DFT results

MgTaPt2, (110) thin film, thickness ≈ 12 Å, In substituted for the outermost Mg | HISS | calculated band gap: 0.00 eV
Fm-3m TmN(100) on Fd-3m Ge(111) | r2SCAN+rVV10 | work of separation: 1.28 J/m² | shortest distance across: 1.97 Å | interface dipole: -1.30 eV
GeTeSe (space group Immm) | r2SCAN+rVV10 | elastic constant (C11): 89.9 GPa | elastic constant (C12): 5.5 GPa | elastic constant (C13): 18.7 GPa | elastic constant (C22): 39.7 GPa | elastic constant (C23): 15.6 GPa | elastic constant (C33): 50.3 GPa
SrMn4F12 (space group Im-3m) | r2SCAN+U | reflectance (450 nm): 0.0 % | reflectance (550 nm): 5 % | reflectance (633 nm): 55 % | reflectance (650 nm): 57 %
LN-type ZnTiO3, v_O defect | hybrid DFT (HSE06) | transition level above valence band (+2/0): 3.37 eV | transition level below conduction band (+2/0): 1.20 eV | transition level above valence band (0/-1): 3.98 eV | transition level below conduction band (0/-1): 0.59 eV
TbPdAs (space group Pnma) | hybrid DFT (HSE06) | undoped carriers of each sign (300 K): 6e+18 per cm³ | undoped carriers of each sign (600 K): 2.1e+19 per cm³ | undoped carriers of each sign (900 K): 4.8e+19 per cm³
CdCl2-type CdBr2 | r2SCAN+rVV10 | electrons per atom (filled shells, Cd 4d): 10 | band centre from the valence band top (filled shells, Cd 4d): -7.00 eV | electrons per atom (filled shells, Br 4p): 5.6 | band centre from the valence band top (filled shells, Br 4p): -1.42 eV
CsMnI2Br (space group I4cm) | r2SCAN+U+rVV10 | hole mass (in the ab plane): 0.78 m_e | hole mass (along c): 19 m_e
Y5PTe4 (space group I4/mmm) | r2SCAN+rVV10 | states at the Fermi level: 0.40 per eV per atom
HgCd3Te4 (space group I-42m) | r2SCAN+rVV10 | formation energy: -0.42 eV/atom
PbPuF6 (space group R-3m) | DFT (r2SCAN) | formation energy: -3.32 eV/atom
RbTl2UCl8 (space group P2/m) | r2SCAN+rVV10 | effective density of valence states at 300 K: 7.6e+20 per cm³ | distance to the next valence band of its spin: 0.21 eV | distance to the valence top of the other spin: 0.01 eV
Au4CuGa(010) (space group Cmmm), thickness t = 5.4 Å | hybrid DFT (HSE06) | calculated band gap: 0.00 eV
C17H20F2N4O3S (space group P1) | r2SCAN with spin–orbit coupling | valence spin splitting: 0.00 meV | conduction spin splitting: 0.00 meV
CuTaO3 (space group C2/m) | DFT (r2SCAN) | bulk modulus: 62 GPa
orthorhombic perovskite MgTiO3 (space group Pnma) | DFT (r2SCAN) | elastic constant (C44): 107 GPa | elastic constant (C55): 118 GPa | elastic constant (C66): 108 GPa
PtAgBi6 (space group R-3) | r2SCAN+rVV10 | nearest neighbours (Pt–Bi): 2.77 Å | nearest neighbours (Ag–Bi): 2.92 Å
Hf3Se4 (space group P63/m) | DFT (r2SCAN) | interband ε2 (0.5 eV): 32 | interband ε2 (0.75 eV): 30 | interband ε2 (1 eV): 26 | interband ε2 (1.25 eV): 25 | interband ε2 (1.5 eV): 11 | interband ε2 (2 eV): 5.5
V2MoRu3 (space group P4/mmm) | DFT (r2SCAN) | site moments (V): 0.32 μB
Mn2CoPtN (space group P4/mmm) | DFT (r2SCAN) | reflectance (450 nm): 52 % | reflectance (550 nm): 52 % | reflectance (633 nm): 53 % | reflectance (650 nm): 54 %
CsBiGeS4(100) (space group P21/c), outermost layer BiS2, subsurface S | r2SCAN+rVV10 | calculated gap at face: 2.11 eV
La2AgAuZn4 (space group Amm2) | DFT (r2SCAN) | shear modulus: 23.9 GPa | Young's modulus: 64.7 GPa | Poisson ratio: 0.36 | density: 8.47 g/cm³ | hydrostatic bulk modulus: 74.9 GPa | universal anisotropy index: 1.3
Cs2LiRhCl6 (space group P-3m1) | r2SCAN+rVV10 | electron effective mass: 2.50 m_e
ScPuCl6 (space group C2/m) | r2SCAN+rVV10 | magnetic moment: 0.62 μB/atom